First-principles data

film of zinc-blende AlSb (100) on tetragonal NdOBr (001) by r2SCAN+rVV10 with HSE06 band edges (remark: 4f levels left out) => E$_{v}$(AlSb) - E$_{v}$(NdOBr) 2.80 eV, E$_{c}$(AlSb) - E$_{c}$(NdOBr) -1.14 eV
TiPt$_{2}$S$_{2}$Se$_{4}$ (space group #8), cell parameters taken from ZrPt$_{2}$S$_{2}$Se$_{4}$ by r2SCAN+rVV10 => theoretical energy gap 0.72 eV
Ba$_{3}$Co(CN)$_{3}$ (space group #176) by r²SCAN => magnetization M 0.00 μB/atom
Ba$_{5}$P$_{8}$ (space group #12) by r2SCAN+rVV10 shifted to the HSE06 gap => theoretical blueshift of the absorption onset from the bandgap 0.21 eV, photon energy at which the direct absorption coefficient reaches 10 μm⁻¹ 1.93 eV, absorption coefficient at 589 nm from direct transitions 21 per μm, ideal solar cell efficiency η (thickness L = 0.5 μm, direct absorption) 24.7 %
Ba2HfZrN4 (space group P4mm) by r²SCAN => Ba 5p PDOS per atom integrated over occupied states 5.9, normalized first moment of the occupied Ba 5p projected density of states about the VBM -12.24 eV, Hf 5d PDOS per atom integrated over occupied states 2.2, normalized first moment of the occupied Hf 5d projected density of states about the VBM -2.68 eV, Zr 4d PDOS per atom integrated over occupied states 2.3, normalized first moment of the occupied Zr 4d projected density of states about the VBM -2.66 eV
BaTiSe3 (space group Cmc21) by r2SCAN+rVV10 => interband absorption edge 0.39 eV, fraction of incident sunlight absorbed by an opaque specimen 67 %, luminous transmittance of a 10 nm thick film 46 %, bandwidth of hyperbolic dispersion 0.00 eV, interband ε$_{2}$ averaged over 800–2500 nm 6.8
LiCaN (space group #131) by HSE03 => theoretical lowest direct band-gap energy E$_{dir}$ 2.247 eV
V$_{2}$Cu (space group #69) by r2SCAN+SOC => volume per atom 12.6 Å³/atom
CdTl4Sb4Se (space group R3m) by r²SCAN => lowest zone-centre optic mode frequency (negative when imaginary) 18.25 cm⁻¹
KNbS3 (space group R-3) by r2SCAN+D3(BJ) => lowest zone-centre optic mode frequency (negative when imaginary) 81.73 cm⁻¹, ⟨ε$_{∞}$⟩ 7.025, n$_{avg}$ (long-wavelength limit, mean over directions) 2.651
AgCuF3 (space group P63/mmc) by r2SCAN shifted to the HSE06 gap => long-wavelength index of refraction 1.73, ε$_{∞}$ 2.98, real refractive index (589 nm) 1.81, static electronic birefringence 0.148, refractive-index anisotropy at 589 nm 0.210, V$_{d}$ 8.1
ZnO, F$_{O}$–N$_{O}$ by HSE (remark: F_O–N_O(+5) has rearranged away from the named sites; F_O–N_O(+5) may not be converged; shallow levels aren't counted) => q$_{max}$ (most positive stable charge) 5 e